First-principles data

lanthanum disilicate (La2Si2O7) [C2/m], Cl_{O} center, site 8j at 0.23 0.14 0.23, in the growth that favours it most / r2SCAN with HSE06 band edges / defect formation energy at the valence band maximum (q = +1): -1.24 eV / defect formation energy at the valence band maximum (q = 0): 3.63 eV / defect formation energy at the valence band maximum (q = -1): 7.94 eV
In4Sn3O12 [P1], Sn vacancy, site 1a at 0.26 0.08 0.54, in the growth that favours it most / r2SCAN with HSE06 band edges (remark: further charges may be stable) / defect formation energy at the valence band maximum (q = -2): 10.87 eV / defect formation energy at the valence band maximum (q = -3): 12.79 eV / defect formation energy at the valence band maximum (q = -4): 14.71 eV